With r2SCAN+rVV10, we obtain for CsNaLaCl$_{5}$ (C2/c, No. 15) a unit cell volume (32 atoms) of 1119 Å³. Calculations on LaRh$_{2}$Ga$_{2}$ (P4/nmm, No. 129) with r²SCAN yield a unit cell volume of 188.2 Å³ and a number of formula units Z of 2. With r²SCAN, we obtain for BaScPdCd (R3m) a unit cell volume (hexagonal axes, 12 atoms) of 354.7 Å³. Calculations on PdIn (P6/mmm) with r²SCAN yield a unit cell volume (6 atoms) of 121.9 Å³. With LAK, we obtain for Ti2GeSi2 (Immm) a unit cell volume of 155.8 Å³ and a number of atoms in the cell of 10. With PET-OMAD-S (machine-learned potential), we obtain for Cd$_{2}$GeSiP$_{4}$ (I$\bar{4}$, No. 82) a unit cell volume of 344.2 Å³ and a number of formula units Z of 2. Calculations on TiSi$_{2}$O$_{6}$ (C2, No. 5) with SevenNet-0 (machine-learned potential) yield a unit cell volume of 285.3 Å³ and a number of formula units Z of 2. Calculations on sodium indate (NaInO$_{2}$) (R3m, No. 160) with GGA-PBEsol yield a unit cell volume (hexagonal axes) of 153.0 Å³ and a number of atoms in the cell of 12.